| compound | space group | system | theory | V$_0$ (RPBE) [Å³/atom] | ΔE$_f$ (RPBE) [eV/atom] |
|---|---|---|---|---|---|
| AlTc$_2$ | I4/mmm | compare: elements | RPBE | 14.37 | -0.397 |